rhombohedral In2Zn2O5 [R3m, #160]
functional: r2SCAN
bandgap (r2SCAN, SOC not included): 1.31 eV
experiment: In2Zn2O5 (phase not stated): band gap = 2.8 eV (n-type conducting)